Computed values

We ran SevenNet-0 (machine-learned potential) on orthorhombic Ir2AgRu4 (Imm2) (remark: doubtful: it relaxed to a cell whose proportions differ from the given one's by over 8%) and found that its volume of the conventional unit cell is 209.9 Å³ and its number of formula units Z is 2.